Computed values

W3Ni3Si2P (P-62m, #189) | DFT (r2SCAN) | ρ: 12.08 g/cm^3 | energy relative to the most stable decomposition products: 51 meV atom⁻¹ | cohesive energy: 5.99 eV atom⁻¹ | density of states at the Fermi level: 0.60 per eV per atom